Task: estimate the r2SCAN result for Sr2HfO4 (I41/acd) (remark: has imaginary modes).
Answer: optical permittivity ε_opt 3.79, optical refractive index 1.95, birefringence 0.016, electronic zero-frequency reflectivity R(0) 0.103, electronic polarizability 12.2 Å³ per formula unit and max. polar LO freq. 701 cm-1